Simulation summary

La3SbSe2 (space group P-3m1), 121Sb Mössbauer spectrum by r2SCAN+rVV10 -> Sb Mössbauer shift δ (w.r.t. InSb) 1.17 mm/s, quadrupole coupling eQV_zz at the Sb site -0.67 mm/s, zz component of the Sb electric-field-gradient tensor in its principal axis system 1.53 ×10²¹ V/m², Sb quadrupolar asymmetry parameter η_Q 0.00
Hf₂Ni₂InSb (space group #122), 121Sb Mössbauer parameters by r²SCAN -> Sb Mössbauer shift δ (w.r.t. InSb) 2.87 mm/s, quadrupole coupling eQV_zz at the Sb site -1.08 mm/s, zz component of the Sb electric-field-gradient tensor in its principal axis system 2.46 ×10²¹ V/m², Sb quadrupolar asymmetry parameter η_Q 0.00
YAuSb (space group #194), 121Sb Mössbauer parameters by r²SCAN -> Sb Mössbauer shift δ (w.r.t. InSb) 1.51 mm/s, quadrupole coupling eQV_zz at the Sb site 3.56 mm/s, zz component of the Sb electric-field-gradient tensor in its principal axis system -8.12 ×10²¹ V/m², Sb quadrupolar asymmetry parameter η_Q 0.00